DFT results

At the DFT-PBEsol level, zinc blende Si0.5Sn0.5 shows a cell volume (8 atoms) of 215.5 Å³ and a volume per atom of 26.94 Å³.